## R-3c GaF3(10-14) on Pca21 HfO2(110), fit 3
r2SCAN+rVV10 results
work of separation: 2.54 J m-2
shortest film–substrate distance: 1.89 angstrom
interface dipole potential: 4.26 eV

## Fm-3m LiH(100) on R-3m LiCoO2(0001), fit 2
r2SCAN+rVV10 results
work of separation: 0.828 J m-2
shortest film–substrate distance: 1.74 angstrom
interface dipole potential: 2.83 eV

## MgPd(100) [Pm-3m]/HfN(100) [Fm-3m] interface
r2SCAN+rVV10 results
work of separation: 3.40 J m-2
shortest film–substrate distance: 2.17 angstrom
contact potential V<sub>c</sub>: 2.32 eV

## Pnma Sr2Si(100) on C2/c ZnSiO3(100)
r2SCAN+rVV10 results
work of separation: 2.69 J m-2
shortest film–substrate distance: 2.35 angstrom

## BiCuS<sub>2</sub>(001) [Pnma]/BaZnOS(010) [Cmcm] interface
r2SCAN+rVV10 results
work of separation: 0.769 J m-2
shortest film–substrate distance: 2.31 angstrom
interface dipole potential: 0.776 eV

## P3121 BaZnO2(10-10) on P3m1 CuScS2(11-20)
r2SCAN+rVV10 results
work of separation: 2.15 J m-2
shortest film–substrate distance: 1.91 angstrom
interface dipole potential: -0.80 eV

## AlSb(110) [F-43m]/ScTaO<sub>4</sub>(110) [P2/c] interface
r2SCAN+rVV10 results
work of separation: 0.74 J m-2
shortest film–substrate distance: 1.76 angstrom
interface dipole potential: 0.88 eV

## CdSiAs<sub>2</sub>(110) [I-42d]/Ge(110) [Fd-3m] interface
r2SCAN+rVV10 results
work of separation: 1.88 J m-2
shortest cross-interface distance d<sub>min</sub>: 2.42 angstrom
interface dipole energy: -0.24 eV

## film of CoAl(110) on B-ended aluminium diboride-type MgB<sub>2</sub>(0001)
r2SCAN+rVV10 results
work of separation: 4.74 J m-2
work of adhesion (lesser of the work of separation and twice the metal surface energy): 4.74 J m-2
wetting angle θ: 40 degrees
equilibrium interfacial distance d<sub>0</sub>: 1.78 angstrom

## I-42d AgGaS2(103) on I-42d AgAlSe2(103)
r2SCAN+rVV10 results
work of separation: 1.49 J m-2
shortest cross-interface distance d<sub>min</sub>: 2.26 angstrom
interface dipole energy: -0.50 eV

## Al<sub>2</sub>O<sub>3</sub>(100) [C2/m]/KDyS<sub>2</sub>(0001) [R-3m] interface
r2SCAN+rVV10 results
work of separation: 0.200 J m-2
shortest film–substrate distance: 2.90 angstrom
interface dipole potential: 0.372 eV

## Cu<sub>6</sub>Sn<sub>5</sub>(110) [C2/c]/Fe(100) [Im-3m] interface
r2SCAN+rVV10 results
work of separation: 2.89 J m-2
shortest film–substrate distance: 2.46 angstrom
contact potential V<sub>c</sub>: 0.62 eV

## Im-3m Li(100) on Fd-3m ZrMo2(100)
r2SCAN+rVV10 results
work of separation: 2.27 J m-2
shortest film–substrate distance: 2.70 angstrom
contact potential V<sub>c</sub>: -0.845 eV

## PdS(101) [P4<sub>2</sub>/m]/RbIO<sub>3</sub>(11-20) [R3m] interface
r2SCAN+rVV10 results
work of separation: 0.74 J m-2
shortest film–substrate distance: 2.21 angstrom
interface dipole potential: 1.14 eV

## Sr<sub>2</sub>Nb<sub>5</sub>O<sub>9</sub>(001) [P4/mmm]/Ti<sub>2</sub>N(110) [P4<sub>2</sub>/mnm] interface
r2SCAN+rVV10 results
work of separation: 3.07 J m-2
shortest film–substrate distance: 1.93 angstrom
contact potential V<sub>c</sub>: -0.515 eV

## BiOF(001) [P4/nmm]/BaTiO<sub>3</sub>(100) [P4mm] interface
r2SCAN+rVV10 results
work of separation: 0.70 J m-2
shortest film–substrate distance: 2.18 angstrom
interface dipole potential: -1.01 eV